Computed values

r2SCAN shifted to the HSE06 gap predicts that BaNdInO4 (space group P21/c) has a n(0) of 1.99, an ion-clamped dielectric constant of 3.96, a refractive index n (λ = 589 nm) of 2.03, a birefringence in the long-wavelength limit of 0.023, a birefringence at a wavelength of 589 nm of 0.025 and an Abbe number of 34.
GGA-PBEsol gives HgZnCdSe3 (space group Cc, No. 9) (+2% strain along [010], no Poisson relaxation) a min. optical phonon freq. at Γ (imag. as negative) of 28.72 cm-1.
r2SCAN+rVV10 gives Rb2NaCmBr6 (space group Fm-3m, No. 225) an E_VBM − E_VBM(opposite spin) of 0.16 eV and an opposite-spin CBM relative to the overall CBM of 0.86 eV.
r²SCAN predicts that La3NiSn (space group P6_3/mmc, No. 194) has an interband contribution to ε2 at 0.5 eV of 64, an interband contribution to ε2 at 0.75 eV of 49, an interband contribution to ε2 at 1 eV of 25, an interband contribution to ε2 at 1.25 eV of 22, an interband contribution to ε2 at 1.5 eV of 26 and an interband contribution to ε2 at 2 eV of 22.